r²SCAN+rVV10 gives cubic ZnS(110) on a cubic BeSe(110) substrate (remark: this method missed its lab check) a conduction offset (film less substrate) of -0.63 eV.

r²SCAN+rVV10 with HSE06 band edges gives cubic RuSi(100) on a trigonal BaMg2Bi2(10-11) substrate a conduction offset (film less substrate) of -0.39 eV.